LiSiBO4 in C2221 | DFT-r2SCAN | net moment 0.00 μB/formula unit
CdMn2SnO6 in R3 | DFT-HSE06 | net moment 8.0 μB/formula unit
Lu2PI2 in P-3m1 | r2SCAN+rVV10 | net moment 0.00 μB/formula unit
SnGeS2 in Pmn21 | optB86b-vdW | net moment 0.00 μB/formula unit
AcHCl2 in P63/mmc | DFT-HSE06 | net moment 0.00 μB/formula unit
Ir9Si in P4/m | DFT-r2SCAN | net moment 0.00 μB/formula unit
Rb2BeSiO4 in F-43m | DFT-r2SCAN | net moment 0.00 μB/formula unit
Mn10Fe10B19 in P1 | DFT-r2SCAN | net moment 42.54 μB/formula unit
KCu7Ga8O16 in C2/m | DFT-r2SCAN | net moment 0.00 μB/formula unit
Ba4NF5 in P2/m | DFT-HSE06 | net moment 0.00 μB/formula unit
Gd2AsO2 in I4/mmm | LAK (remark: another spin order may be lower) | net moment 14.00 μB/formula unit
Li2PuI6 in P-31m | r2SCAN+rVV10 | net moment 0.00 μB/formula unit